We ran r²SCAN with HSE06 band edges on ZrRu in contact with AlP(110) (remark: this method failed its lab check) and found that its barrier height Φ$_{Bn}$ is 0.36 eV and its barrier height Φ$_{Bp}$ is 1.90 eV.
We ran r2SCAN on tetragonal TiGa$_2$ [I4$_1$/amd] and found that its mean atomic volume is 15 Å^3/atom.
We ran r²SCAN+U on monoclinic Ca$_2$MnPtO$_6$ [C2/m] and found that its stiffness matrix element C$_{44}$ is 68.8 GPa, its stiffness matrix element C$_{55}$ is 103 GPa, its stiffness matrix element C$_{66}$ is 25.6 GPa, its stiffness matrix element C$_{15}$ is 27.0 GPa, its stiffness matrix element C$_{25}$ is -28.2 GPa and its stiffness matrix element C$_{35}$ is -33.7 GPa.
We ran HSE06 on KAuCdS2 [P2/c] (-0.5% uniaxial strain along [100]) and found that its lattice parameter a is 6.948 Å, its cell length b is 5.589 Å, its lattice parameter c is 7.168 Å, its density is 5.074 g/cm3, its avg. NN distance r$_{NN}$ is 2.552 Å and its d$_{min}$(S–first shell) is 2.309 Å.
When tetragonal Sc$_3$AuIn$_2$ [P4/mmm] is calculated with r2SCAN, the density of states at the Fermi level with spin-orbit coupling is 0.63 per eV per atom.
When ZrTi2Ga4 [I4/mmm] is calculated with r2SCAN, the T$_c$ (μ* = 0.10) is 1.1 K and the T$_c$ (μ* = 0.16) is 0.24 K.
We ran r2SCAN on tetragonal ErCuAs$_2$ [P4/nmm] and found that its density is 8.66 g/cm3.
When Ga2VO4 [Imma] is calculated with HSE06, the largest unsigned sphere-projected magnetic moment among vanadium sites is 2.16 μ_B.